DFT results

Zn4CdS4Te (R3m, rhombohedral) by PBEsol0 -> calculated E_g 1.67 eV
Ga4SrBaO8 (Imm2, orthorhombic), at a temperature of 300 K by DFT (r2SCAN) -> a-axis lattice thermal conductivity of a single 100 nm grain 1.8 W m⁻¹ K⁻¹, lattice thermal conductivity along the b axis within a single 100 nm grain 1.8 W m⁻¹ K⁻¹, intragrain lattice thermal conductivity along c for a grain size of 100 nm 1.7 W m⁻¹ K⁻¹
IrNi2Sr (Pmmn, orthorhombic) by DFT (r2SCAN) -> density of states at the Fermi level with spin-orbit coupling 0.64 per eV per atom
Hf (P6/mmm), at 600 K by DFT (r2SCAN) -> upper cut-off frequency enclosing 50% of the integrated spectral thermal conductivity κ(ω) 91 1/cm, upper cut-off frequency enclosing 90% of the integrated spectral thermal conductivity κ(ω) 123 1/cm
Pd3HfTe2Se6 (P1, triclinic) by PET-OMAD-S (machine-learned potential) (remark: without LO-TO splitting) -> highest optical phonon frequency at Γ 236 1/cm
AgNiLa2 (P4/mmm, tetragonal) by DFT (r2SCAN) -> Ag 4d electron count per atom (filled states) 9.7, occupied Ag 4d band centre relative to E_F -5.07 eV
AlAu5 (C2/m, monoclinic) by DFT (r2SCAN) -> ε_1 at 633 nm -15, imaginary permittivity ε″ at 633 nm 9.5
6H hexagonal perovskite MgRbCl3 by r2SCAN+rVV10 -> valence-band hole effective mass within the ab plane 2.0 m_0, m*_h,∥c 3.5 m_0
ZnCdSe2 (R3m, rhombohedral), Li at the Cd position, Δμ at the growth limit of lowest defect ΔH_f by r2SCAN+rVV10 with HSE06 band edges -> ΔE_f(q = +1) with the Fermi energy at the VBM 1.36 eV, ΔE_f(q = 0) with the Fermi energy at the VBM 0.88 eV, ΔE_f(q = -1) with the Fermi energy at the VBM 0.96 eV
PbTi2Ba3O9 (Amm2, orthorhombic), neutral vacancy on the Ti sublattice, relative to the pure elements, supercell of 30 atoms by DFT (r2SCAN) -> formation energy E_f 15.66 eV
CrInMnS4 (Imma, orthorhombic), at a temperature of 300 K by DFT (r2SCAN) -> a-axis lattice thermal conductivity of a single 100 nm grain 4.4 W m⁻¹ K⁻¹, lattice thermal conductivity along the b axis within a single 100 nm grain 3.8 W m⁻¹ K⁻¹, intragrain lattice thermal conductivity along c for a grain size of 100 nm 3.4 W m⁻¹ K⁻¹
Ta2YN4 (Cmcm, orthorhombic) by DFT (r2SCAN) -> mass density 10.30 g/cm^3, E_hull (compound itself excluded from the hull) -86 meV atom⁻¹, cohesive energy of the solid 7.17 eV atom⁻¹, DOS at E_F 0.16 per eV per atom